First-principles data

| Compound | Space group | Functional | Result |
|---|---|---|---|
| Ti4CuS8 | R-3m | DFT (r2SCAN) | real part ε1 of the complex permittivity for 633 nm light 6.9; ε2 at 633 nm 11 |
| Fe4CrTa5 | P4/mmm | DFT (r2SCAN) | reflectance at 450 nm 56 %; reflectance at 550 nm 56 %; reflectance at 633 nm 55 %; reflectance at 650 nm 55 % |
| Ir2CeGe2 | P4/nmm | DFT (r2SCAN) | ratio of absorption cross-section to particle volume for a small sphere suspended in water at wavelengths of 400 to 700 nm 16 μm²/μm³; ratio of absorption cross-section to particle volume for a small sphere suspended in water at wavelengths of 700 to 1350 nm 5.5 μm²/μm³ |
| CoO | P42/mnm | r2SCAN+U | spin-spiral stabilization energy relative to the most stable collinear configuration 0.0 meV per magnetic atom; magnitude of the spin-spiral wave vector q 0 ° per nm; canting angle from collinear alignment of the spin spiral's closest spins that rotate relative to each other 0.00 °; share of the cost of twisting the spins removed by exchange frustration 10 % |